formula; symmetry; system; theory; remark; result
SnAs; P6₃/mmc, hexagonal; -; MS1; doubtful; average electron speed at the Fermi level 9.910 10⁵ m/s
GaCr2O6; P42/mnm; -; r²SCAN; -; "Curie temperature 474 K; mean-field ordering temperature 669 K; TCW 669 K; spin-wave bandwidth 414 meV"
BiTeSe; C2/m, monoclinic; -; r²SCAN; -; computed bandgap 0.8 eV
Cs₂Co₃ScF₁₂; P-1, triclinic; -; r2SCAN+U; -; μ0M 0.16 T
KVSbI6; P312; -; r2SCAN+U+rVV10; -; "principal EFG component Vzz at the K site -0.46 ×10²¹ V/m²; electric field gradient asymmetry η at the potassium nucleus 0.00; magnitude of the K quadrupole coupling constant 0.673 MHz; highest zero-field quadrupole resonance frequency of the K nuclei 0.336 MHz; principal EFG component Vzz at the V site 0.101 ×10²¹ V/m²; electric field gradient asymmetry η at the vanadium nucleus 0.03"
BaAu(SeO₃)₂; C2/c, monoclinic; -; r²SCAN; -; "mean net atomic charge of Ba from Bader analysis 1.71 e; mean net atomic charge of Au from Bader analysis 0.90 e; mean net atomic charge of Se from Bader analysis 2.02 e; mean net atomic charge of O from Bader analysis -1.11 e"
SrCuAg; P-6m2; -; r²SCAN; -; "R at λ = 450 nm 52 %; R at λ = 550 nm 62 %; R at λ = 633 nm 57 %; R at λ = 650 nm 57 %"
Pd3In2Bi2; R-3m; -; r2SCAN+rVV10; -; "unscreened plasma frequency 5.04 eV; root-mean-square Fermi velocity 7.29 ×10⁵ m/s; ρ·λ 14.6 ×10⁻¹⁶ Ω m²; smallest principal plasma frequency 4.80 eV; maximum plasma frequency 5.16 eV; resistivity scaling figure of merit ρλ for the best axis 14.0 ×10⁻¹⁶ Ω m²"
La₃Sc₂Sn₃; P6₃/mcm, hexagonal; -; r²SCAN; -; "principal EFG component Vzz at the La site -9.57 ×10²¹ V/m²; electric field gradient asymmetry η at the lanthanum nucleus 0.47; magnitude of the La quadrupole coupling constant 47.7 MHz; highest zero-field quadrupole resonance frequency of the La nuclei 9.98 MHz; principal EFG component Vzz at the Sc site -0.36 ×10²¹ V/m²; electric field gradient asymmetry η at the scandium nucleus 0.00"
Y₆Pt₁₃Al₄; Im-3m, cubic; -; r²SCAN; -; "frequency of the highest phonon mode 362 cm⁻¹; ⟨ωph⟩ 147 cm⁻¹; ΘD from the first moment of the phonon DOS 283 K; maximum phonon gap 131 cm⁻¹; energy of zero-point lattice vibrations 27.4 meV atom⁻¹; cV(298 K) 0.171 kJ/(kg K)"
La₂Mg₂Sb₃; C2/m, monoclinic; antimony-121 Mössbauer spectra; r2SCAN+rVV10; -; average isomer shift relative to InSb 1.21 mm/s
rhombohedral MoS₂(0001)/Rb₃AuO(110); -; -; r2SCAN+rVV10; -; "work of separation W_sep 0.38 J m-2; minimum distance across the interface d_min 3.25 angstrom"
NiGaS₂; I2₁2₁2₁, orthorhombic; -; r²SCAN; -; formation enthalpy -0.6 eV atom⁻¹
Ag3Al4; R3m; -; r²SCAN; -; "imaginary part of the dielectric constant due to interband transitions at 0.5 eV 160; imaginary part of the dielectric constant due to interband transitions at 0.75 eV 127; imaginary part of the dielectric constant due to interband transitions at 1 eV 100; imaginary part of the dielectric constant due to interband transitions at 1.25 eV 57; imaginary part of the dielectric constant due to interband transitions at 1.5 eV 39; imaginary part of the dielectric constant due to interband transitions at 2 eV 24"
ZnMoN2; P63/mmc; -; HSE06 with spin–orbit coupling; -; "intrinsic Saa(900 K) -63 μV/K; undoped c-axis Seebeck coefficient at 600 K -359 μV/K; undoped c-axis Seebeck coefficient at 900 K -261 μV/K"
Pd8Mn; I4/mmm; spins ferromagnetic; GGA-PBEsol; -; "mean density of states in a window of roughly ±0.4 eV centred on EF 1.298 states/eV per atom; spin polarization near EF 14.41 %; highest spin moment of any atom 3.884 μB"
Zr₁₀CuSn₇; P-31m, trigonal; -; r²SCAN; -; "R at λ = 450 nm 45 %; R at λ = 550 nm 48 %; R at λ = 633 nm 48 %; R at λ = 650 nm 49 %"
Hf₅GaSn₃; P6₃/mcm, hexagonal; -; r²SCAN; -; "optical absorption per unit volume of a small spherical particle in water between 400 and 700 nm 13 μm²/μm³; optical absorption per unit volume of a small spherical particle in water between 700 and 1350 nm 5.6 μm²/μm³"
Na3CaMg3AlF14; R-3m; holes; r2SCAN with spin–orbit coupling; The holes are so heavy that they may hop rather than move in bands, which the calculation assumes; "Seebeck coefficient at 300 K and a carrier concentration of 1e+18 cm⁻³ 801 μV/K; Seebeck coefficient at 300 K and a carrier concentration of 1e+19 cm⁻³ 602 μV/K; Seebeck coefficient at 300 K and a carrier concentration of 1e+20 cm⁻³ 404 μV/K; Seebeck coefficient at 300 K and a carrier concentration of 1e+21 cm⁻³ 206 μV/K"
HfPdAg; I4mm; -1% uniaxial strain along [110]; GGA-PBEsol; -; computed bandgap 0.0 eV
NaPoSeS; I-4m2, tetragonal; 1 + 1 superlattice; r²SCAN; -; "ρ 5.613 g/cm3; average nearest-neighbor distance ⟨dNN⟩ 2.851 angstrom; a 5.903 angstrom; cell length c 11.65 angstrom; average bond length from Se to its 6 closest atoms 2.939 angstrom; average bond length from S to its 6 closest atoms 2.940 angstrom"
KSc₈Ta₈C₁₂Br₈; P-3m1, trigonal; -; r²SCAN; -; "shear elastic modulus 39 GPa; Young's modulus E 98 GPa"
KHBr2; I4/mcm; -; GGA-PBEsol; -; formation enthalpy -1.2 eV atom⁻¹
Pb3ZrTi2O9; Pm; +1.6% uniaxial strain along [001]; r²SCAN; -; "energy relative to the unstrained structure 1.359 meV atom⁻¹; stress along the uniaxial loading direction (positive for tension) 2.186 GPa"
(100) Fe(BF₄)₂ surface; C2/m, monoclinic; terminated by half a layer of F over B, half a layer of F and 2 F, from the bulk band edges; HSE; -; surface ionization energy 8.9 eV
Ca₆In₂O; Fm-3m, cubic; -; r²SCAN; -; formation enthalpy -1.0 eV atom⁻¹
SrNiPuO6; C2/c; -; r2SCAN+U; -; "size of the spin moment per nickel atom with spin-orbit interaction included 0.97 μB; size of the spin moment per plutonium atom with spin-orbit interaction included 1.13 μB"
CaNi₂PtAl₂; Cmmm, orthorhombic; -; GAM; -; "longitudinal acoustic velocity (polycrystalline average) 5.433 km/s; transverse acoustic velocity vT in polycrystalline form 3.198 km/s; Debye temperature from elastic wave velocities 418.0 K"
PdVF₆; P-1, triclinic; at 300 K; r2SCAN+U; -; "third-order anharmonic force in classically sampled thermal configurations as a percent of the harmonic force 21; Γ_4ph as a percentage of Γ_total for heat-carrying phonons 12; off-diagonal contribution to lattice thermal conductivity in percent 5"
Sr3Fe2O5Cl2; I4/mmm; -; r2SCAN+U; -; "linear pressure coefficient of Eg 2.3 meV/GPa; computed band-gap deformation potential dE_g/d ln V -0.15 eV; computed rate of change of the minimum vertical gap with the natural logarithm of volume -0.24 eV; d(log moment)/d(log volume) 0.04; bulk modulus −V(∂P/∂V) 65.4 GPa"
La₂Ir₃ZnAs₄; P-4m2, tetragonal; -; r²SCAN; -; volume 19 Å³/atom
CaO₂; Cmcm, orthorhombic; -; r²SCAN; -; "mh* (∥ c) 1.3 mₑ; hole eff. mass (b direction) 1.5 mₑ; hole eff. mass (a direction) 2.3 mₑ"